Computed values

r²SCAN+U run on MgCoBO4 (Pnma) finished: quadrupole coupling size (Co) = 52.0 MHz, highest NQR line (Co) = 10.8 MHz, field gradient Vzz (B) = 0.55 ×10²¹ V/m², field gradient's asymmetry (B) = 0.12, quadrupole coupling size (B) = 0.543 MHz, highest NQR line (B) = 0.272 MHz
DFT (r2SCAN) run on intermetallic Ba2Ag4InGa3 (P-4m2) finished: quadrupole coupling size (In) = 141 MHz, highest NQR line (In) = 23.4 MHz
DFT (r2SCAN) run on intermetallic LaZn3Al (Cmme) finished: quadrupole coupling size (Al) = 6.89 MHz, highest NQR line (Al) = 2.07 MHz
r²SCAN+rVV10 run on cesium lithium strontium iodide (CsLiSrI4) (P2_1/m) finished: quadrupole coupling size (Li) = 0.022 MHz, highest NQR line (Li) = 0.011 MHz, field gradient Vzz (Sr) = -3.68 ×10²¹ V/m², field gradient's asymmetry (Sr) = 0.89, quadrupole coupling size (Sr) = 27.2 MHz, highest NQR line (Sr) = 4.22 MHz